Formula	Symmetry	Functional	Result
monoclinic CuAl(11-2) on a rhombohedral RbErS2(10-14) substrate	-	r2SCAN+rVV10	minimum distance across the interface d_min 2.30 Å; interface dipole potential step ΔV 1.63 eV
RuCuLaBaO6	P1	r²SCAN	pressure coefficient of the band gap dE_g/dP -13.3 meV/GPa; computed dE_g/d ln V 1.92 eV; computed direct band gap deformation potential ∂E_g,dir/∂ln V 1.75 eV; logarithmic volume derivative of the magnetic moment 0.09; incompressibility K 144 GPa